Calculated properties

Task: estimate the LAK result for CaFe2PAs (I4mm).
Answer: unit cell volume 155.6 Å³, number of formula units Z 2 and volume per atom 15.56 Å³

Q: What does r2SCAN+rVV10 give for squaric acid (C₄H₂O₄)?
A: The unit cell volume (20 atoms) is 187.0 Å³ and the volume per atom is 9.350 Å³.

Task: estimate the PBE0 result for Sr₁₆Hf₇WO₃₂ (P2/m, no. 10).
Answer: unit cell volume (Z = 1) 846.7 Å³

Task: estimate the PBE+U result for Gd5Co6In11 (Cmmm).
Answer: unit cell volume 929.3 Å³ and number of formula units Z 2